Computed values

ZnCo2MnO4 (Pm, no. 6) was studied in r2SCAN+U, where its spin rotation per unit length along the spiral propagation direction equals 271 ° per nm, its pitch length of the magnetic spiral equals 13 Å and its canting angle from collinear alignment of the spin spiral's closest spins that rotate relative to each other equals 89 degrees.